Computed values

CaZnTeO5 (space group C2/c) by DFT (r2SCAN) → Vzz at the Ca nucleus 5.60 ×10²¹ V/m², electric field gradient asymmetry η at the calcium nucleus 0.00, absolute value of eQV_zz/h at the calcium nucleus 5.53 MHz, max. NQR freq. (Ca) 1.18 MHz, Vzz at the Zn nucleus 3.63 ×10²¹ V/m², electric field gradient asymmetry η at the zinc nucleus 0.34
orthorhombic La₅Co₂In (space group Immm, orthorhombic) by DFT (r2SCAN) → Vzz at the Co nucleus -2.20 ×10²¹ V/m², electric field gradient asymmetry η at the cobalt nucleus 0.78, absolute value of eQV_zz/h at the cobalt nucleus 22.3 MHz, max. NQR freq. (Co) 4.47 MHz, Vzz at the In nucleus 10.8 ×10²¹ V/m², electric field gradient asymmetry η at the indium nucleus 0.65
MoCr10C3 (space group Fm-3m) by DFT (r2SCAN) → Vzz at the Mo nucleus 0.91 ×10²¹ V/m², electric field gradient asymmetry η at the molybdenum nucleus 0.55, absolute value of eQV_zz/h at the molybdenum nucleus 0.484 MHz, max. NQR freq. (Mo) 0.138 MHz, Vzz at the C nucleus -0.42 ×10²¹ V/m², electric field gradient asymmetry η at the carbon nucleus 0.11
monoclinic Mg₅MnCl₁₂ (space group C2/m, monoclinic) by r²SCAN+U+rVV10 → Vzz at the Mn nucleus 0.90 ×10²¹ V/m², electric field gradient asymmetry η at the manganese nucleus 0.00, absolute value of eQV_zz/h at the manganese nucleus 7.21 MHz, max. NQR freq. (Mn) 2.16 MHz
stannite CFTS by DFT (r2SCAN) → Vzz at the Cu nucleus -0.69 ×10²¹ V/m², electric field gradient asymmetry η at the copper nucleus 0.08, absolute value of eQV_zz/h at the copper nucleus 3.66 MHz, max. NQR freq. (Cu) 1.83 MHz, Vzz at the Fe nucleus -12.8 ×10²¹ V/m², electric field gradient asymmetry η at the iron nucleus 0.02
orthorhombic SnSbO₂Br (space group Cmcm, orthorhombic) by DFT (r2SCAN) → Vzz at the Sn nucleus -4.90 ×10²¹ V/m², electric field gradient asymmetry η at the tin nucleus 0.07, Vzz at the Sb nucleus -24.1 ×10²¹ V/m², electric field gradient asymmetry η at the antimony nucleus 0.14, absolute value of eQV_zz/h at the antimony nucleus 317 MHz, max. NQR freq. (Sb) 94.7 MHz
monoclinic FePtAs₆ (space group C2/m, monoclinic) by DFT (r2SCAN) → Vzz at the Fe nucleus -1.44 ×10²¹ V/m², electric field gradient asymmetry η at the iron nucleus 0.79
monoclinic CrNpCl₆ (space group C2/m, monoclinic) by r²SCAN+U+rVV10 → Vzz at the Cr nucleus 0.155 ×10²¹ V/m², electric field gradient asymmetry η at the chromium nucleus 0.07, absolute value of eQV_zz/h at the chromium nucleus 0.561 MHz, max. NQR freq. (Cr) 0.281 MHz
Y6Zn5Sn (space group Immm) by DFT (r2SCAN) → Vzz at the Sn nucleus 0.85 ×10²¹ V/m², electric field gradient asymmetry η at the tin nucleus 0.49
DyMnSi (space group Pnma) by DFT (r2SCAN) → Vzz at the Mn nucleus 1.76 ×10²¹ V/m², electric field gradient asymmetry η at the manganese nucleus 0.94, absolute value of eQV_zz/h at the manganese nucleus 14.1 MHz, max. NQR freq. (Mn) 3.76 MHz, Vzz at the Si nucleus 1.88 ×10²¹ V/m², electric field gradient asymmetry η at the silicon nucleus 0.31
AuSb2O6 (space group P42/mnm) by DFT (r2SCAN) → Vzz at the Sb nucleus -4.99 ×10²¹ V/m², electric field gradient asymmetry η at the antimony nucleus 0.64, absolute value of eQV_zz/h at the antimony nucleus 65.5 MHz, max. NQR freq. (Sb) 18.4 MHz
tetragonal MgPdGa₅ (space group P4/mmm, tetragonal) by DFT (r2SCAN) → Vzz at the Mg nucleus -0.30 ×10²¹ V/m², electric field gradient asymmetry η at the magnesium nucleus 0.00, absolute value of eQV_zz/h at the magnesium nucleus 1.45 MHz, max. NQR freq. (Mg) 0.435 MHz
tetragonal SrCrF₄ (space group I4/mcm, tetragonal) by r²SCAN+U → Vzz at the Sr nucleus 2.95 ×10²¹ V/m², electric field gradient asymmetry η at the strontium nucleus 0.00, absolute value of eQV_zz/h at the strontium nucleus 21.8 MHz, max. NQR freq. (Sr) 3.63 MHz, Vzz at the Cr nucleus 0.90 ×10²¹ V/m², electric field gradient asymmetry η at the chromium nucleus 0.69
LaAgGa3 (space group I-4m2) by DFT (r2SCAN) → Vzz at the La nucleus 4.84 ×10²¹ V/m², electric field gradient asymmetry η at the lanthanum nucleus 0.00, absolute value of eQV_zz/h at the lanthanum nucleus 24.1 MHz, max. NQR freq. (La) 5.17 MHz, Vzz at the Ag nucleus -6.76 ×10²¹ V/m², electric field gradient asymmetry η at the silver nucleus 0.00
PdPt2Zn4 (space group I4/mmm) by DFT (r2SCAN) → Vzz at the Pd nucleus 9.93 ×10²¹ V/m², electric field gradient asymmetry η at the palladium nucleus 0.00, absolute value of eQV_zz/h at the palladium nucleus 159 MHz, max. NQR freq. (Pd) 47.6 MHz, Vzz at the Zn nucleus 7.97 ×10²¹ V/m², electric field gradient asymmetry η at the zinc nucleus 0.49
Ba5P3H (space group P63/mcm) by r²SCAN+rVV10 → Vzz at the P nucleus 2.79 ×10²¹ V/m², electric field gradient asymmetry η at the phosphorus nucleus 0.15, Vzz at the H nucleus 0.038 ×10²¹ V/m², electric field gradient asymmetry η at the hydrogen nucleus 0.00, absolute value of eQV_zz/h at the hydrogen nucleus 0.0026 MHz, max. NQR freq. (H) 0.0019 MHz
NbCrP (space group P-62m) by DFT (r2SCAN) → Vzz at the Nb nucleus -4.58 ×10²¹ V/m², electric field gradient asymmetry η at the niobium nucleus 0.27, absolute value of eQV_zz/h at the niobium nucleus 35.5 MHz, max. NQR freq. (Nb) 5.87 MHz, Vzz at the Cr nucleus -0.78 ×10²¹ V/m², electric field gradient asymmetry η at the chromium nucleus 0.34
Pb3SBr4 (space group P21/m) by r²SCAN+rVV10 → Vzz at the S nucleus 2.74 ×10²¹ V/m², electric field gradient asymmetry η at the sulfur nucleus 0.46, absolute value of eQV_zz/h at the sulfur nucleus 4.60 MHz, max. NQR freq. (S) 2.38 MHz
hexagonal Ni₃Cu₃Zn₂B (space group P6̄2m, hexagonal) by DFT (r2SCAN) → Vzz at the Ni nucleus -2.45 ×10²¹ V/m², electric field gradient asymmetry η at the nickel nucleus 0.42, absolute value of eQV_zz/h at the nickel nucleus 9.61 MHz, max. NQR freq. (Ni) 4.95 MHz, Vzz at the Cu nucleus 1.70 ×10²¹ V/m², electric field gradient asymmetry η at the copper nucleus 0.02
orthorhombic PbIBr (lead bromide iodide) (space group Pnma, orthorhombic) by r²SCAN+rVV10 → Vzz at the Pb nucleus 6.25 ×10²¹ V/m², electric field gradient asymmetry η at the lead nucleus 0.05, Vzz at the I nucleus -25.5 ×10²¹ V/m², electric field gradient asymmetry η at the iodine nucleus 0.08, absolute value of eQV_zz/h at the iodine nucleus 424 MHz, max. NQR freq. (I) 127 MHz
orthorhombic V₁₂ZnGa₃ (space group Pmmm, orthorhombic) by DFT (r2SCAN) → Vzz at the Zn nucleus -0.18 ×10²¹ V/m², electric field gradient asymmetry η at the zinc nucleus 0.64, absolute value of eQV_zz/h at the zinc nucleus 0.517 MHz, max. NQR freq. (Zn) 0.145 MHz
monoclinic HfSeS (space group P2₁/m, monoclinic) by r²SCAN+rVV10 → Vzz at the Hf nucleus -3.13 ×10²¹ V/m², electric field gradient asymmetry η at the hafnium nucleus 0.15, absolute value of eQV_zz/h at the hafnium nucleus 255 MHz, max. NQR freq. (Hf) 54.6 MHz, Vzz at the Se nucleus 0.95 ×10²¹ V/m², electric field gradient asymmetry η at the selenium nucleus 0.56
orthorhombic Sr₃In₄Sn₄ (space group Immm, orthorhombic) by DFT (r2SCAN) → Vzz at the In nucleus -4.12 ×10²¹ V/m², electric field gradient asymmetry η at the indium nucleus 0.26, absolute value of eQV_zz/h at the indium nucleus 76.8 MHz, max. NQR freq. (In) 12.7 MHz
monoclinic SrCoN₃ (space group C2/m, monoclinic) by DFT (r2SCAN) → Vzz at the Sr nucleus -3.14 ×10²¹ V/m², electric field gradient asymmetry η at the strontium nucleus 0.56, absolute value of eQV_zz/h at the strontium nucleus 23.2 MHz, max. NQR freq. (Sr) 3.76 MHz, Vzz at the Co nucleus -8.96 ×10²¹ V/m², electric field gradient asymmetry η at the cobalt nucleus 0.56
hexagonal Pd₆Ge₂Sb (space group P6̄2m, hexagonal) by DFT (r2SCAN) → Vzz at the Ge nucleus 11.0 ×10²¹ V/m², electric field gradient asymmetry η at the germanium nucleus 0.00, absolute value of eQV_zz/h at the germanium nucleus 52.1 MHz, max. NQR freq. (Ge) 8.68 MHz, Vzz at the Sb nucleus 11.6 ×10²¹ V/m², electric field gradient asymmetry η at the antimony nucleus 0.00
orthorhombic VRe₂O₉ (space group Cmc2₁, orthorhombic) by r²SCAN+U+rVV10 → Vzz at the V nucleus 0.77 ×10²¹ V/m², electric field gradient asymmetry η at the vanadium nucleus 0.65, absolute value of eQV_zz/h at the vanadium nucleus 0.974 MHz, max. NQR freq. (V) 0.200 MHz
SrSc4Si5O17 (space group P21/m) by DFT (r2SCAN) → Vzz at the Sr nucleus 6.40 ×10²¹ V/m², electric field gradient asymmetry η at the strontium nucleus 0.72, absolute value of eQV_zz/h at the strontium nucleus 47.2 MHz, max. NQR freq. (Sr) 7.52 MHz
tetragonal Ca₈PdPt₅ (space group I4̄, tetragonal) by DFT (r2SCAN) → Vzz at the Pd nucleus -3.43 ×10²¹ V/m², electric field gradient asymmetry η at the palladium nucleus 0.00, absolute value of eQV_zz/h at the palladium nucleus 54.7 MHz, max. NQR freq. (Pd) 16.4 MHz
trigonal SrLa₂Se₃ (space group P3̄m1, trigonal) by r²SCAN+rVV10 → Vzz at the Sr nucleus -0.39 ×10²¹ V/m², electric field gradient asymmetry η at the strontium nucleus 0.00, absolute value of eQV_zz/h at the strontium nucleus 2.89 MHz, max. NQR freq. (Sr) 0.482 MHz, Vzz at the La nucleus 0.22 ×10²¹ V/m², electric field gradient asymmetry η at the lanthanum nucleus 0.00
rhombohedral Sr₂ZnRhO₆ (space group R3̄, rhombohedral) by DFT (r2SCAN) → Vzz at the Sr nucleus 2.41 ×10²¹ V/m², electric field gradient asymmetry η at the strontium nucleus 0.08, absolute value of eQV_zz/h at the strontium nucleus 17.8 MHz, max. NQR freq. (Sr) 2.96 MHz, Vzz at the Zn nucleus 0.50 ×10²¹ V/m², electric field gradient asymmetry η at the zinc nucleus 0.30
tetragonal Ba₂Al₄Ge₃Si (space group P4̄m2, tetragonal) by DFT (r2SCAN) → Vzz at the Ba nucleus 0.19 ×10²¹ V/m², electric field gradient asymmetry η at the barium nucleus 0.62, absolute value of eQV_zz/h at the barium nucleus 1.09 MHz, max. NQR freq. (Ba) 0.577 MHz, Vzz at the Si nucleus -3.42 ×10²¹ V/m², electric field gradient asymmetry η at the silicon nucleus 0.00
V5Mn (space group Imma) by DFT (r2SCAN) → Vzz at the Mn nucleus 2.40 ×10²¹ V/m², electric field gradient asymmetry η at the manganese nucleus 0.04, absolute value of eQV_zz/h at the manganese nucleus 19.2 MHz, max. NQR freq. (Mn) 5.75 MHz